We ran derived from diffusion Monte Carlo on cohesion (with LDA's fixed nodes) and from the RPA on formation and cohesion (on r2SCAN's orbitals) on BaSr2MgSi2O8 (P-3m1) and found that its amount by which the random phase approximation underestimates the cohesive energy is 0.22 eV atom⁻¹.
We ran derived from diffusion Monte Carlo on cohesion (with LDA's fixed nodes) and from the RPA on formation and cohesion (on r2SCAN's orbitals) on Ba2(BO3)Br (P-3m1) and found that its amount by which the random phase approximation underestimates the cohesive energy is 0.28 eV atom⁻¹.